With r²SCAN, we obtain for Ag₁₄AlSn (Amm2, #38) a principal component of the electric field gradient at the aluminum site of 0.54 ×10²¹ V/m², an EFG asymmetry (Al) of 0.22, a magnitude of the Al quadrupole coupling constant of 1.92 MHz and a highest NQR transition frequency for Al of 0.570 MHz.
Calculations on BaSn₂Sb₂ (I4/mmm, #139) with r2SCAN+rVV10 yield a principal component of the electric field gradient at the barium site of -7.66 ×10²¹ V/m², an EFG asymmetry (Ba) of 0.00, a magnitude of the Ba quadrupole coupling constant of 43.7 MHz, a highest NQR transition frequency for Ba of 21.9 MHz, a principal component of the electric field gradient at the tin site of -11.5 ×10²¹ V/m² and an EFG asymmetry (Sn) of 0.00.